With DFT-r2SCAN, we obtain for Lu2MnS4 thiospinel a mean Bader basin volume (Lu) of 13.6 Å³, a mean Bader basin volume (Mn) of 14.9 Å³ and a mean Bader basin volume (S) of 29.9 Å³.

With r2SCAN+rVV10, we obtain for Ba5IrBi2 (Pnma) a mean Bader basin volume (Ba) of 31.8 Å³, a mean Bader basin volume (Ir) of 43.2 Å³ and a mean Bader basin volume (Bi) of 56.0 Å³.

With r2SCAN+rVV10, we obtain for Sr6Pd2Cu (C2/m) a mean Bader basin volume (Sr) of 33.5 Å³, a mean Bader basin volume (Pd) of 50.0 Å³ and a mean Bader basin volume (Cu) of 49.1 Å³.

With DFT-r2SCAN, we obtain for MgNbAu2 (P4/mmm) a mean Bader basin volume (Mg) of 5.7 Å³, a mean Bader basin volume (Nb) of 14.7 Å³ and a mean Bader basin volume (Au) of 24.6 Å³.

With DFT-r2SCAN, we obtain for LaRhZn (Pnma) a mean Bader basin volume (La) of 21.5 Å³, a mean Bader basin volume (Rh) of 23.5 Å³ and a mean Bader basin volume (Zn) of 16.6 Å³.

With DFT-r2SCAN, we obtain for BaPd2P (Cmmm) a mean Bader basin volume (Ba) of 24.3 Å³, a mean Bader basin volume (Pd) of 21.6 Å³ and a mean Bader basin volume (P) of 17.7 Å³.

Calculations on TaNi2Te2S (P2_1/m) with r2SCAN+rVV10 yield a mean Bader basin volume (Ni) of 12.2 Å³, a mean Bader basin volume (Ta) of 13.9 Å³, a mean Bader basin volume (Te) of 32.2 Å³ and a mean Bader basin volume (S) of 24.1 Å³.

Calculations on C13H10ClNO3S (P-1) with r2SCAN+rVV10 yield a mean Bader basin volume (C) of 10.2 Å³, a mean Bader basin volume (H) of 5.6 Å³, a mean Bader basin volume (O) of 17.2 Å³, a mean Bader basin volume (N) of 13.6 Å³, a mean Bader basin volume (S) of 5.7 Å³ and a mean Bader basin volume (Cl) of 30.2 Å³.

With r2SCAN+rVV10, we obtain for Zn4MnTe4Se (I-4) a mean Bader basin volume (Zn) of 16.3 Å³, a mean Bader basin volume (Mn) of 16.9 Å³, a mean Bader basin volume (Te) of 40.1 Å³ and a mean Bader basin volume (Se) of 31.8 Å³.

Calculations on PrPm3Sm2N6 (C2/m) with DFT-r2SCAN yield a mean Bader basin volume (Pr) of 18.0 Å³, a mean Bader basin volume (Pm) of 16.9 Å³, a mean Bader basin volume (Sm) of 16.5 Å³ and a mean Bader basin volume (N) of 16.3 Å³.

Calculations on CaIrPN (P4/nmm) with DFT-r2SCAN yield a mean Bader basin volume (Ca) of 12.8 Å³, a mean Bader basin volume (Ir) of 18.3 Å³, a mean Bader basin volume (P) of 10.5 Å³ and a mean Bader basin volume (N) of 18.9 Å³.

Calculations on Zr8Cu3Zn (P4/mmm) with DFT-r2SCAN yield a mean Bader basin volume (Zr) of 18.7 Å³, a mean Bader basin volume (Cu) of 19.9 Å³ and a mean Bader basin volume (Zn) of 21.1 Å³.